First-principles data

r²SCAN+rVV10 gives melt-quenched amorphous SiZrAlO$_{x}$ (Si:Zr:Al = 68:17:15) (remark: a learned potential made the glass) a density of 2.781 g/cm³, a Young's modulus of 71.544 GPa, a mean coordination of the cations of 4.275, a mean bond length of 1.735 Å and a formation energy of -3.084 eV/atom. DFT-r2SCAN gives orthorhombic Ti$_{4}$MnGaAl$_{2}$ (Pmmm) a density of 4.80 g/cm³, an energy above competing phases of 53 meV/atom, a cohesive energy of 4.38 eV/atom and a states at Fermi level of 0.62 per eV per atom. DFT-r2SCAN gives La2Rh3Al5 (Ibam) a density of 6.27 g/cm³, an energy above competing phases of 59 meV/atom, a cohesive energy of 5.06 eV/atom and a states at Fermi level of 0.54 per eV per atom. DFT-r2SCAN gives amorphous Fe44Co36B20 (remark: a learned potential made the glass) a density of 7.765 g/cm³, a mean coordination of 12.185, a mean bond length of 2.443 Å and a formation energy of 0.004 eV/atom. DFT-r2SCAN predicts that rhombohedral La$_{2}$ZrO$_{5}$ (R3m) has a density of 6.21 g/cm³, an energy above competing phases of 44 meV/atom and a cohesive energy of 7.19 eV/atom. DFT-r2SCAN predicts that Mg2CdZnS4 (Pmn21) has a density of 3.27 g/cm³, an energy above competing phases of 18 meV/atom and a cohesive energy of 3.49 eV/atom. DFT-r2SCAN predicts that monoclinic VCrB$_{2}$ (C2/m) (SL with (m, n) = (2, 2)) has a density of 6.018 g/cm³, a mean distance to the nearest neighbour of 1.976 Å, a lattice constant a of 7.900 Å, a lattice constant b of 2.970 Å, a lattice constant c of 5.858 Å and a β of the conventional cell of 90.11 °. DFT-r2SCAN predicts that orthorhombic La$_{2}$Co$_{4}$AsP$_{3}$ (Amm2) has a density of 6.938 g/cm³, a mean distance to the nearest neighbour of 2.402 Å, a lattice constant a of 5.499 Å, a lattice constant b of 5.497 Å and a mean distance from the P site to its 4 nearest neighbours of 2.202 Å. DFT-r2SCAN predicts that Ti2MoB4C (R3m) (no spin) has a density of 5.73 g/cm³, a cohesive energy of 6.76 eV/atom and a states at Fermi level of 0.201 per eV per atom. r²SCAN+rVV10 gives melt-quenched amorphous Si–Te (35 at.% Si and 65 at.% Te) (remark: a learned potential made the glass) a density of 4.37 g/cm³. r²SCAN+rVV10 predicts that trigonal Sc$_{2}$Si$_{5}$Sb$_{3}$ (P3m1) has a density of 4.21 g/cm³, an energy above competing phases of 58 meV/atom, a cohesive energy of 4.48 eV/atom and a states at Fermi level of 0.12 per eV per atom. DFT-r2SCAN predicts that triclinic BaSc$_{2}$Sn$_{3}$ (P$\bar{1}$) has a density of 5.44 g/cm³, an energy above competing phases of 53 meV/atom, a cohesive energy of 4.01 eV/atom and a states at Fermi level of 0.38 per eV per atom. DFT-r2SCAN gives Ti2C (Pnma) a density of 4.50 g/cm³, an energy above competing phases of 26 meV/atom, a cohesive energy of 6.38 eV/atom and a states at Fermi level of 0.68 per eV per atom. r²SCAN+rVV10 gives trigonal AcSc$_{11}$Te$_{12}$ (P$\bar{3}$1m) (nonmagnetic calculation) a density of 5.86 g/cm³, a cohesive energy of 4.67 eV/atom and a states at Fermi level of 0.749 per eV per atom. r²SCAN+rVV10 predicts that tetragonal Mg$_{3}$CdSc$_{8}$Se$_{16}$ (P$\bar{4}$m2) has a density of 4.32 g/cm³, an energy above competing phases of 1 meV/atom and a cohesive energy of 4.77 eV/atom. r²SCAN+D4 gives orthorhombic SbAsSe$_{3}$ (Pnma) a density of 5.54 g/cm³ and an energy above competing phases of 17 meV/atom. r²SCAN+rVV10 gives trigonal Zr$_{2}$Hf$_{2}$PtSe$_{10}$ (P3m1) a density of 6.838 g/cm³, a mean distance to the nearest neighbour of 2.646 Å, a lattice constant a of 3.756 Å, a lattice constant c of 30.29 Å and a mean distance from the Hf site to its 6 nearest neighbours of 2.668 Å. r²SCAN+U predicts that rhombohedral BaMoF$_{6}$ (R$\bar{3}$) has a density of 4.07 g/cm³. r²SCAN+rVV10 predicts that amorphous Ge36Sb32S32 (remark: a learned potential made the glass) has a density of 4.667 g/cm³, a Young's modulus of 36.664 GPa, a mean coordination of 3.083, a mean bond length of 2.539 Å and a formation energy of -0.037 eV/atom. DFT-r2SCAN predicts that GaAlNSb (P3m1) has a density of 5.067 g/cm³, a mean distance to the nearest neighbour of 2.118 Å, a lattice constant a of 3.674 Å, a lattice constant c of 6.518 Å and a mean distance from the Ga site to its 3 nearest neighbours of 2.171 Å. DFT-r2SCAN predicts that monoclinic CaC$_{5}$H$_{2}$O$_{4}$N$_{2}$·H$_{2}$O (P2$_{1}$/c) has a density of 2.12 g/cm³, an energy above competing phases of 120 meV/atom and a cohesive energy of 5.30 eV/atom. DFT-r2SCAN predicts that orthorhombic La$_{3}$InHf$_{5}$Se$_{3}$S$_{10}$ (Fmm2) has a density of 6.15 g/cm³, an energy above competing phases of 14 meV/atom, a cohesive energy of 5.69 eV/atom and a states at Fermi level of 0.28 per eV per atom. DFT-r2SCAN predicts that tetragonal MnCoIr$_{2}$ (P4/mmm) has a density of 15.80 g/cm³, an energy above competing phases of 80 meV/atom, a cohesive energy of 5.71 eV/atom and a states at Fermi level of 0.75 per eV per atom. r²SCAN+rVV10 predicts that amorphous As16Ge11Te73 (remark: a learned potential made the glass) has a density of 5.49 g/cm³. DFT-r2SCAN gives Zr5As2Te4 (C2/m) a density of 6.71 g/cm³, an energy above competing phases of 1 meV/atom, a cohesive energy of 5.11 eV/atom and a states at Fermi level of 0.57 per eV per atom. r²SCAN+rVV10 gives melt-quenched amorphous Ga–Se–S (12 at.% Ga, 53 at.% Se and 35 at.% S) (remark: a learned potential made the glass) a density of 3.669 g/cm³, a Young's modulus of 16.200 GPa, a mean coordination of 2.330, a mean bond length of 2.296 Å and a formation energy of -0.100 eV/atom. DFT-r2SCAN predicts that monoclinic Y$_{4}$CoRu (C2/c) has a density of 5.78 g/cm³. DFT-PBEsol predicts that Lu2RuP (Amm2) has a density of 10.60 g/cm³, a mean distance to the nearest neighbour of 2.626 Å, a lattice constant a of 3.857 Å, a lattice constant b of 3.868 Å, a lattice constant c of 10.12 Å and a mean distance from the Lu site to its 7 nearest neighbours of 2.853 Å. r²SCAN+rVV10 gives melt-quenched amorphous Sb–Te–Se (32 at.% Sb, 62 at.% Te and 6 at.% Se) (remark: a learned potential made the glass) a density of 5.816 g/cm³, a Young's modulus of 21.166 GPa, a mean coordination of 2.610, a mean bond length of 2.869 Å and a formation energy of 0.003 eV/atom. r²SCAN+rVV10 predicts that melt-quenched amorphous Ge–As–Te (33 at.% Ge, 8 at.% As and 59 at.% Te) (remark: a learned potential made the glass) has a density of 5.373 g/cm³, a Young's modulus of 23.818 GPa, a mean coordination of 2.760, a mean bond length of 2.654 Å and a formation energy of 0.059 eV/atom. DFT-r2SCAN gives Au2RuO3 (Pm) a density of 11.22 g/cm³, an energy above competing phases of 48 meV/atom, a cohesive energy of 4.20 eV/atom and a states at Fermi level of 0.31 per eV per atom. DFT-r2SCAN predicts that Ti7GaN2 (Fm-3m) has a density of 5.11 g/cm³.